First-principles data

Q: What does r2SCAN+U give for monoclinic Co2Mn3Cr3O16 [Cm]?
A: The J_s is 0.63 T and the spin polarisation at the Fermi level is 100 %.

Task: estimate the r2SCAN+U result for monoclinic Bi2NiCoO6 [P2_1/c].
Answer: J_s 0.13 T and spin polarisation at the Fermi level 32 %

Q: What does r2SCAN give for BaSr2Ca4 [P3m1]?
A: The J_s is 0.001 T and the spin polarisation at the Fermi level is -17 %.

Task: estimate the r2SCAN result for rhombohedral CaLa2Co9 [R-3m].
Answer: J_s 0.78 T and spin polarisation at the Fermi level -46 %

Q: What does r2SCAN+rVV10 give for Rb4RhAsCl12 [P4/mmm]?
A: The J_s is 0.006 T and the spin polarisation at the Fermi level is -47 %.

Q: What does r2SCAN give for orthorhombic CaLaSi [Pnma]?
A: The J_s is 0.13 T and the spin polarisation at the Fermi level is 85 %.

Task: estimate the r2SCAN result for trigonal Ti3FeCo2 [P-3m1].
Answer: J_s 0.27 T and spin polarisation at the Fermi level 60 %

Q: What does r2SCAN give for triclinic CuCr2O6 [P-1]?
A: The J_s is 0.11 T.

Task: estimate the r2SCAN result for rhombohedral LiSr4Tl3 [R-3m].
Answer: J_s 0.005 T and spin polarisation at the Fermi level -49 %

Q: What does r2SCAN give for orthorhombic K3Gd(BO3)2 [Pnnm]?
A: The J_s is 0.45 T.

Q: What does r2SCAN+U give for CsCeIn2Br6 [R3]?
A: The J_s is 0.027 T.

Task: estimate the r2SCAN result for rhombohedral Hf2Co3Zn [R-3m].
Answer: J_s 0.45 T and spin polarisation at the Fermi level -35 %